DFT results

crystal, space group, method, result
In2SSeTe, No. 11, r²SCAN+D3(BJ), volume of the unit cell 269.5 Å³; number of formula units Z 2
CaAl(HAsO4)(AsO4)·2H2O, P21, r²SCAN+rVV10, volume of the unit cell (38 atoms) 437.8 Å³
Cu3Au-type InPt3, -, r2SCAN, volume of the unit cell (Z = 1) 64.68 Å³
alpha-PbO2-type zinc fluoride, -, revPBE, volume of the unit cell (12 atoms) 148.9 Å³
Sn3GeS7Se, No. 156, PBE+D3(BJ), volume of the unit cell 263.7 Å³; number of formula units Z 1
Tl2GeS3, No. 2, r²SCAN+rVV10, volume of the unit cell 316.7 Å³; number of atoms in the cell 12
PbZrO3, R3c, HSE06, volume of the unit cell (hexagonal axes) 438.1 Å³; number of formula units Z 6
defect chalcopyrite manganese gallium selenide, -, vdW-DF2, volume of the unit cell (14 atoms) 386.6 Å³
Ga3In2Sc2N7, No. 8, HSE06, volume of the unit cell 306.2 Å³; number of formula units Z 2
TlGeClF2, P21/m, r²SCAN+rVV10, volume of the unit cell 217.4 Å³; number of atoms in the cell 10
RhAg6F8, No. 166, r2SCAN, volume of the unit cell (hexagonal axes) 636.8 Å³; number of atoms in the cell 45
Al5Ba3, No. 194, r2SCAN, volume of the unit cell (16 atoms) 469.6 Å³
AlGa2N2Sb, No. 8, HISS+SOC, volume of the unit cell (Z = 2) 177.6 Å³; volume per atom 14.80 Å³
Al2Ag2Mg, No. 12, r²SCAN+SOC, volume of the unit cell 174.1 Å³; number of atoms in the cell 10
Ti2IrTl, I4/mmm, r2SCAN, volume of the unit cell (Z = 4) 287.7 Å³
Tl4CdI6, P4/mnc, revTPSS, volume of the unit cell 819.5 Å³; number of atoms in the cell 22; volume per atom 37.25 Å³